Q: What does DFT-r2SCAN give for Y2MgPd3Al4 (P-4m2)?
A: The R at λ = 450 nm is 40 %, the R at λ = 550 nm is 57 %, the R at λ = 633 nm is 69 % and the R at λ = 650 nm is 70 %.

Q: What does DFT-r2SCAN give for Ba2CuSn3 (Fmmm)?
A: The R at λ = 450 nm is 41 %, the R at λ = 550 nm is 44 %, the R at λ = 633 nm is 48 % and the R at λ = 650 nm is 48 %.

Q: What does DFT-r2SCAN give for CuAuSbTe (R-3m)?
A: The R at λ = 450 nm is 50 %, the R at λ = 550 nm is 64 %, the R at λ = 633 nm is 68 % and the R at λ = 650 nm is 68 %.

Q: What does DFT-r2SCAN give for ZrCoIn5 (P4/mmm)?
A: The R at λ = 450 nm is 58 %, the R at λ = 550 nm is 56 %, the R at λ = 633 nm is 50 % and the R at λ = 650 nm is 50 %.

Q: What does DFT-r2SCAN give for Mg4InSn (P4/mmm)?
A: The R at λ = 450 nm is 69 %, the R at λ = 550 nm is 56 %, the R at λ = 633 nm is 44 % and the R at λ = 650 nm is 41 %.

Q: What does DFT-r2SCAN give for EuNi2Ge2 (I4/mmm)?
A: The R at λ = 450 nm is 39 %, the R at λ = 550 nm is 37 %, the R at λ = 633 nm is 43 % and the R at λ = 650 nm is 45 %.

Task: estimate the DFT-r2SCAN result for LaRh2Zn2 (I4/mmm).
Answer: R at λ = 450 nm 50 %, R at λ = 550 nm 57 %, R at λ = 633 nm 56 % and R at λ = 650 nm 57 %

Q: What does DFT-r2SCAN give for IrAu8 (I4/mmm)?
A: The R at λ = 450 nm is 57 %, the R at λ = 550 nm is 62 %, the R at λ = 633 nm is 69 % and the R at λ = 650 nm is 71 %.

Q: What does DFT-r2SCAN give for In2Ga3 (R-3m)?
A: The R at λ = 450 nm is 91 %, the R at λ = 550 nm is 91 %, the R at λ = 633 nm is 90 % and the R at λ = 650 nm is 90 %.

Q: What does DFT-r2SCAN give for V3AlH3 (Pm-3n)?
A: The R at λ = 450 nm is 60 %, the R at λ = 550 nm is 63 %, the R at λ = 633 nm is 60 % and the R at λ = 650 nm is 59 %.

Task: estimate the DFT-r2SCAN result for ScNb5C6 (C2/m).
Answer: R at λ = 450 nm 35 %, R at λ = 550 nm 33 %, R at λ = 633 nm 39 % and R at λ = 650 nm 41 %

Q: What does DFT-r2SCAN give for La3Ni4Zn4 (Immm)?
A: The R at λ = 450 nm is 59 %, the R at λ = 550 nm is 61 %, the R at λ = 633 nm is 62 % and the R at λ = 650 nm is 62 %.

Q: What does DFT-r2SCAN give for Sc3OsC3 (Cmcm)?
A: The R at λ = 450 nm is 39 %, the R at λ = 550 nm is 36 %, the R at λ = 633 nm is 36 % and the R at λ = 650 nm is 36 %.

Q: What does DFT-r2SCAN give for La6In5Sb (Immm)?
A: The R at λ = 450 nm is 51 %, the R at λ = 550 nm is 59 %, the R at λ = 633 nm is 61 % and the R at λ = 650 nm is 60 %.

Task: estimate the DFT-r2SCAN result for PtB (I4/mmm).
Answer: R at λ = 450 nm 45 %, R at λ = 550 nm 40 %, R at λ = 633 nm 43 % and R at λ = 650 nm 43 %

Q: What does DFT-r2SCAN give for Ti3Ru4Ga (Pmmm)?
A: The R at λ = 450 nm is 59 %, the R at λ = 550 nm is 58 %, the R at λ = 633 nm is 57 % and the R at λ = 650 nm is 57 %.